compound	space group	case	theory	volume [Å³ per atom]
PtFe5	Cmmm	-	DFT (r2SCAN)	12.6
RbKOsO2F4	Cm	at 4 GPa	hybrid DFT (HSE06)	14.7